According to r²SCAN, the molybdenum silicide Mo₅Si₂ (space group P1, triclinic) has a volume of the conventional unit cell of 1121 Å³ and a number of atoms in the cell of 77. According to PET-OMAD-S (machine-learned potential), ZnSiBi2 (space group I-42d) has a unit-cell volume (16 atoms) of 481.7 Å³. At the PET-MAD-S 1.6 (machine-learned potential) level, AgAl₂IS₃ (space group Cm, monoclinic) shows a unit-cell volume of 344.1 Å³ and a number of atoms in the cell of 14. At the PET-OMat-S (machine-learned potential) level, vanadium carbide (space group P-6m2, hexagonal) shows a volume of the unit cell (Z = 1) of 18.39 Å³. At the MS1 level, rock-salt tin monoselenide shows a unit cell volume of 216.9 Å³, a number of atoms in the cell of 8 and a volume per atom of 27.11 Å³. According to BLYP, BeTe (space group F-43m) has a volume of the conventional unit cell (8 atoms) of 190.2 Å³. At the BLYP+D3 level, the aluminum indium gallium oxide Al₂InGaO₆ (space group R3, rhombohedral) shows a volume of the unit cell (hexagonal axes) of 307.9 Å³, a number of formula units Z of 3 and a volume per atom of 10.26 Å³. According to AM05, AgO₂Sb (space group C2/m, monoclinic) has a cell volume V (Z = 4) of 276.8 Å³ and a volume per atom of 17.30 Å³.